Within r²SCAN, triclinic OsPbO3 (space group P-1, triclinic) is found to have a maximum local magnetic moment of 0.50 μ_B, a spontaneous magnetization of 0.00 T and an energy change from FM to the most stable non-FM ordering of -7 meV per magnetic atom.